Simulation summary

Y2SSe2 (C2/m) by r2SCAN -> cell volume (20 atoms) 556.4 Å³
TlFe2CrO6 (R3) by r²SCAN+U -> unit cell volume (hexagonal axes, 30 atoms) 329.1 Å³